Computed values

| compound | space group | functional | remark | total magnetic moment [μB per formula unit] |
|---|---|---|---|---|
| Cd2SnSiAs4 | I-4, #82 | r2SCANh | - | 0.00 |
| Hf5TiN6 | C2/m, #12 | r²SCAN | - | 0.00 |
| K2TeOF4 | Cmcm, #63 | r2SCAN+rVV10 | - | 0.00 |
| Rb2SrSbI | P4/nmm | optB86b-vdW | - | 0.00 |
| Cs2NiGeBr6 | Fm-3m, #225 | r2SCAN+U+rVV10 | - | 0.00 |
| NiRuSb6 | Pn-3 | r²SCAN | - | 0.00 |
| Pt2B | P-3m1 | vdW-DF-cx | - | 0.00 |
| YMgSn | I4/mmm, #139 | r²SCAN | - | 0.00 |
| FeRhO2(SO4) | P1, #1 | r2SCAN+U+rVV10 | - | 0.00 |
| Li2MnV3O8 | R3m, #160 | RPBE | another spin order may be lower | 8.00 |
| ThAsI | Pnma, #62 | r2SCAN+rVV10 | - | 0.00 |
| Gd3FeO6 | Cmc2_1, #36 | r²SCAN | - | 16.0 |
| OsRh2Ir2 | C2/m | r²SCAN | - | 0.00 |
| Mg6NiMnO8 | P4/mmm | r2SCAN+U | - | 0.00 |
| VNi7 | Fm-3m, #225 | vdW-DF-cx | - | 1.19 |
| Ca2CdNpO6 | R3, #146 | r²SCAN | - | 0.00 |